DFT results

(0001)-oriented Pt3Tl2Ga surface (No. 191) by learned potential, on a structure that it relaxed and DFT didn't -> MLIP adsorption energy of O (MLIP-relaxed structure, no DFT relaxation) 2.03 eV, E_ads of OH (MLIP energy and geometry, no DFT relaxation) 0.38 eV, MLIP adsorption energy of O relative to that of OH (MLIP-relaxed structure, no DFT relaxation) 1.65 eV